Computed values

GGA-PBEsol predicts that monoclinic BaSrGeS₄ (P2₁/m) has a volume of the conventional unit cell (14 atoms) of 359.2 Å³.